Computed values

rev-vdW-DF2 run on InAlS2Se (space group Cmc21) finished: average electron effective mass = 0.21 m₀
DFT (LDA) run on orthorhombic C2H10N2O5 (space group P2_12_12), at 2 GPa finished: average electron effective mass = 1.67 m₀
DFT-HSE06 run on monoclinic HgSb2SeSCl2 (space group Cm) (remark: doubtful: it relaxed to a cell whose proportions differ from the given one's by over 8%) finished: average electron effective mass = 0.27 m₀
MN15-L run on GaAl2PAs2 (space group I-4m2) finished: average electron effective mass = 0.34 m₀
mBEEF run on rhombohedral PbSrPBr (space group R3m), +1.5% uniaxial strain along [1-100] finished: average electron effective mass = 0.31 m₀
DFT-r2SCAN run on orthorhombic Ba2SrCaS4 (space group Cmmm) (remark: doubtful) finished: average electron effective mass = 0.44 m₀
DFT-r2SCAN run on rhombohedral BaCdPH (space group R-3m) finished: average electron effective mass = 0.39 m₀
r²SCAN+rVV10 run on Sr2InSe4 (space group P-1) finished: average electron effective mass = 0.64 m₀
r²SCAN+rVV10 run on pentahydrite (MgSO4·5H2O) finished: average electron effective mass = 0.52 m₀
GLLB-SC run on trigonal Ga5Al3Se5S3 (space group P3m1) (remark: doubtful) finished: average electron effective mass = 0.69 m₀
DFT (LDA) run on hexagonal Cd4ScAlO7 (space group P6_3/mmc) (remark: doubtful: the gap is so narrow that the bands may be inverted) finished: average electron effective mass = 0.17 m₀
DFT-r2SCAN run on ZnSnP14 (space group Pnma) finished: average electron effective mass = 1.10 m₀
DFT-r2SCAN run on wurtz-stannite MgCu2SiSe4, +3% biaxial strain in the (010) plane finished: average electron effective mass = 0.16 m₀
optB88-vdW run on monoclinic C8H18N2Se4 (space group C2/m) finished: average electron effective mass = 1.47 m₀
r²SCAN+rVV10 run on Ba3Ge2P4 (space group C2/c) finished: average electron effective mass = 0.44 m₀
DFT-r2SCAN run on La2Np2O7 (space group Fd-3m) finished: average electron effective mass = 3.90 m₀
DFT-r2SCAN run on MgZn3STe3 (space group Amm2), -1% uniaxial strain along [100] finished: average electron effective mass = 0.15 m₀
r²SCAN+rVV10 run on monoclinic CsAgBi2O4 (space group C2/m) finished: average electron effective mass = 0.74 m₀
DFT-r2SCAN run on tetragonal KLaHf2O6 (space group P4/mmm) (remark: doubtful) finished: average electron effective mass = 0.62 m₀
DFT-r2SCAN run on Ba2HgO3 (space group C2/c) finished: average electron effective mass = 0.52 m₀
rev-vdW-DF2 run on trigonal AlSbSiS (space group P3m1) (remark: doubtful) finished: average electron effective mass = 0.22 m₀
r²SCAN+rVV10 run on trigonal Ba3P2 (space group P-3m1) finished: average electron effective mass = 0.41 m₀
r²SCAN+rVV10 run on monoclinic K2LiNpSe4 (space group P2/m) finished: average electron effective mass = 6.20 m₀
r²SCAN+rVV10 run on triclinic Na2AgSnCl8 (space group P-1) finished: average electron effective mass = 19.00 m₀
DFT-PBEsol run on tetragonal YCdAsO (space group P4/nmm) finished: average electron effective mass = 0.14 m₀
DFT-r2SCAN run on trigonal AgPt2Se3 (space group P-3m1) finished: average electron effective mass = 0.20 m₀
r²SCAN+rVV10 run on monoclinic K3GaSe3 (space group P2_1/c) finished: average electron effective mass = 0.31 m₀
DFT-r2SCAN run on tetragonal Na2PdCl4 (space group P4/ncc) finished: average electron effective mass = 1.50 m₀
TASK run on BeMg2Te3 (space group Cmc21) finished: average electron effective mass = 0.42 m₀
r²SCAN+U run on monoclinic CaCrP2O7 (space group P2_1/c) finished: average electron effective mass = 5.90 m₀
mBEEF run on CsRbK2Au2Bi2 (space group Pm) finished: average electron effective mass = 0.27 m₀
r²SCAN+rVV10 run on trigonal CsYMgI6 (space group P312) finished: average electron effective mass = 3.00 m₀